Computed values

When Mg2Rh12As7 (P-6, hexagonal) is calculated with r2SCAN, the energy above hull is 42 meV/atom, the cohesive energy is 4.78 eV/atom, the states at Fermi level is 0.47 per eV per atom, the unenhanced Sommerfeld coefficient is 23.3 mJ/(mol K²) and the density is 9.35 g/cm³. When Ca2AgAu2 (P4/mbm, tetragonal) is calculated with r2SCAN, the energy above hull is 22 meV/atom, the cohesive energy is 3.44 eV/atom, the states at Fermi level is 0.32 per eV per atom, the unenhanced Sommerfeld coefficient is 3.80 mJ/(mol K²), the density is 8.18 g/cm³ and the formation energy with spin-orbit coupling is -0.666 eV/atom. When NbIr5Ga4 (P4/mmm, tetragonal) is calculated with r2SCAN, the energy above hull is 70 meV/atom, the cohesive energy is 5.85 eV/atom, the states at Fermi level is 0.24 per eV per atom, the unenhanced Sommerfeld coefficient is 5.6 mJ/(mol K²), the density is 15.57 g/cm³ and the formation energy with spin-orbit coupling is -0.485 eV/atom. When Ca2Au4ZnSn3 (P-4m2, tetragonal) is calculated with r2SCAN, the energy above hull is 47 meV/atom, the cohesive energy is 3.42 eV/atom, the states at Fermi level is 0.39 per eV per atom, the unenhanced Sommerfeld coefficient is 9.3 mJ/(mol K²), the density is 9.30 g/cm³ and the formation energy with spin-orbit coupling is -0.521 eV/atom.